Calculated properties

1. a-ZnInGaSnOx (Zn:In:Ga:Sn = 68:14:9:9): r²SCAN+rVV10 (remark: a learned potential made the glass) density 5.886 g/cm³, Young's modulus 100.131 GPa, mean coordination of the cations 4.500, mean bond length 2.015 Å, formation energy -1.655 eV/atom
2. CoVSi (F-43m): DFT-PBEsol birefringence (extraordinary less ordinary index) 0.000
3. Ba3ScCO3F7 (Cmcm), O-site vacancy (VO), at (x, y, z) = (0.1, 0.59, 0.25), Wyckoff 8g: r²SCAN with HSE06 band edges (remark: further charges may be stable) transition level above valence band (-1/-2) 6.86 eV, transition level below conduction band (-1/-2) 0.29 eV
4. AuCuS (Cmcm), absolute temperature 300 K: DFT-r2SCAN median free path (heat carriers) 19 nm, median speed (heat carriers) 1.8 km/s, median lifetime (heat carriers) 10 ps
5. BiAg2NaBr6 (R3), neutral O at an interstitial site (O(i)), 30-atom supercell, elemental reference states: DFT-r2SCAN defect formation energy 0.6 eV
6. Pd3IrCa2As4 (P-4m2): DFT-r2SCAN states at Fermi level with spin-orbit coupling 0.45 per eV per atom
7. Zn2Rh2W (Cmmm): DFT-r2SCAN field gradient Vzz (W) 4.77 ×10²¹ V/m², field gradient's asymmetry (W) 0.36, field gradient Vzz (Rh) 3.76 ×10²¹ V/m², field gradient's asymmetry (Rh) 0.23, field gradient Vzz (Zn) -1.65 ×10²¹ V/m², field gradient's asymmetry (Zn) 0.06
8. ZrCu2S3 (C2/m), mobile holes (h⁺): r²SCAN with spin–orbit coupling (remark: The undoped crystal's own electrons and holes change the coefficient by 10 μV/K or more up to 10¹⁸ per cm³ at 600 K and up to 10¹⁹ at 900 K, and the second set's often at heavier doping and lower temperature too. Those values, of which some even have their sign reversed, hang on the gap, and on giving electrons and holes the same relaxation time. r2SCAN usually makes a gap too narrow) Seebeck coefficient at 300 K (doping 1e+18 per cm³) 636 μV/K, Seebeck coefficient at 300 K (doping 1e+19 per cm³) 438 μV/K, Seebeck coefficient at 300 K (doping 1e+20 per cm³) 245 μV/K, Seebeck coefficient at 300 K (doping 1e+21 per cm³) 90 μV/K
9. PbPd7Sb2 (Fmmm): DFT-PBEsol (remark: doubtful: it relaxed to a cell whose proportions differ from the given one's by over 8%) computed band gap 0.0 eV
10. AlPt2Ti (Fm-3m): DFT-PBEsol energy of formation -0.9 eV/atom
11. Ti4GeC2S (P-6m2): DFT-r2SCAN absorption of a small sphere in water (400 to 700 nm) 16 μm²/μm³, absorption of a small sphere in water (700 to 1350 nm) 5.1 μm²/μm³
12. ordered Ta0.8Nb0.2Mo (P4/mmm), shear strain of +2.25% between the [100] and [001] directions: DFT-PBEsol density of states within about 0.2 eV of the Fermi level 0.635 states/eV per atom, energy relative to the unstrained cell 1.585 meV/atom, shear stress 1.504 GPa
13. MgO: DFT-r2SCAN mean electron mass 0.37 m_e
14. paracostibite CoSbS: DFT-r2SCAN band edge's slope at 300 K (conduction edge at a fixed lattice) -0.11 meV/K, band edge's zero point shift (conduction edge at a fixed lattice) -17 meV, band edge's shift at 300 K (conduction edge at a fixed lattice) -39 meV
15. orthorhombic AlAgO2, N incorporated on the O sublattice (NO), Wyckoff position 4a (0.12, 0.17, 0.44): r²SCAN with HSE06 band edges unpaired electrons (charge 0) 1, unpaired electrons (charge -1) 0.00
16. Al2Pt2Pd (P4/mbm): DFT-r2SCAN states at the Fermi level per eV per atom of its element (Pd 4d) 0.34, states at the Fermi level per eV per atom of its element (Pt 5d) 0.21, states at the Fermi level per eV per atom of its element (Al 3p) 0.30